Calculated properties

compound & space group & theory & result & measured \\
\hline
Rb2CoTe2 & Ibam & HSE06 hybrid DFT & calculated minimum direct energy gap 2.82 eV; calculated fundamental gap including spin–orbit effects 2.80 eV & - \\
BaAu2SiSe4 & I222 & HSE06 hybrid DFT & calculated minimum direct energy gap 1.55 eV; calculated fundamental gap including spin–orbit effects 1.32 eV; calculated minimum direct band gap with spin-orbit coupling 1.51 eV & - \\
Zn$_{2}$TeS & No. 8 & HSE06 hybrid DFT & calculated minimum direct energy gap 2.11 eV; calculated fundamental gap including spin–orbit effects 1.99 eV & ZnS0.5Te0.5 (alloy): band gap = 2.36 eV \\
CdAlBiTe & R3m & HSE06 hybrid DFT & calculated minimum direct energy gap 0.58 eV; calculated fundamental gap including spin–orbit effects 0.00 eV & - \\
Ge$_{2}$SiAs & No. 148 & HSE06 hybrid DFT & calculated minimum direct energy gap 1.31 eV & - \\
C$_{10}$H$_{9}$Cl$_{2}$NO$_{3}$ & No. 2 & HSE06 hybrid DFT & calculated minimum direct energy gap 4.84 eV; calculated fundamental gap including spin–orbit effects 4.81 eV & - \\
Na$_{8}$ZrP$_{4}$ & No. 227 & HSE06 hybrid DFT & calculated minimum direct energy gap 2.12 eV; calculated fundamental gap including spin–orbit effects 2.11 eV & - \\
KSr$_{2}$UO$_{5}$ & No. 71 & r2SCAN+U & calculated minimum direct energy gap 2.58 eV; calculated fundamental gap including spin–orbit effects 2.25 eV & - \\
Ba2Zn2ClF7 & P21/m & r2SCAN meta-GGA & calculated minimum direct energy gap 5.24 eV & - \\
BaPb$_{2}$(BO$_{3}$)$_{2}$ & No. 147 & r2SCAN+rVV10 & calculated minimum direct energy gap 3.59 eV; calculated fundamental gap including spin–orbit effects 3.40 eV & - \\
C$_{18}$H$_{24}$N$_{2}$O$_{4}$ & No. 2 & r2SCAN+rVV10 & calculated minimum direct energy gap 4.21 eV & - \\
SrRu(BO$_{3}$)$_{2}$ & No. 148 & HSE06 hybrid DFT & calculated minimum direct energy gap 2.14 eV & - \\